| compound | space group | case | functional | result |
|---|---|---|---|---|
| I41/amd Sn(101) on Pm-3m LuMg(110) | - | - | r2SCAN+rVV10 | ideal work of separation 2.10 J/m2; shortest interatomic distance across the interface 2.88 angstrom; ΔΦ (Sn relative to LuMg) 0.406 eV |
| Ba1 H2 Ni3 O10 V2(01-12) surface | R-3m, #166 | terminated by H over half a layer of Ni and O, from the bulk band edges | HSE06 | surface ionisation energy 6.14 eV |
| magnesium gallium vanadium oxide MgGaVO4 | Imma, #74 | - | r2SCAN+U shifted to the HSE06 gap | long-wavelength index of refraction 1.91; high-frequency relative permittivity 3.66; n(589 nm) 1.95; Δn(λ → ∞) 0.073; Δn(589 nm) 0.081; Abbe's number 34 |
| Gd1 O4 Sb1 | I41/a, #88 | - | r²SCAN | ΔE_f -2.52 eV atom⁻¹ |
| As1 In2 O5 | P-1, #2 | p-type transport | r2SCAN with spin–orbit coupling | Seebeck coefficient at 600 K and a carrier concentration of 1e+18 cm⁻³ 772 uV/K; Seebeck coefficient at 600 K and a carrier concentration of 1e+19 cm⁻³ 574 uV/K; Seebeck coefficient at 600 K and a carrier concentration of 1e+20 cm⁻³ 376 uV/K; Seebeck coefficient at 600 K and a carrier concentration of 1e+21 cm⁻³ 181 uV/K |
| I-42d CuBS2(103) on Pnma SrCaSn(001) | - | - | r2SCAN+rVV10 with HSE06 band edges | VBO (CuBS2 − SrCaSn) -1.77 eV; CBO (CuBS2 − SrCaSn) 0.35 eV |
| sodium silver manganese bromide NaAgMnBr4 | Imma, #74 | - | r2SCAN+U+rVV10 | effective mass of electrons 0.35 m0 |
| Al1 Cd2 N1 S2 | Cmc21, #36 | - | PET-MAD-S 1.6 (machine-learned potential) | B_0 92 GPa |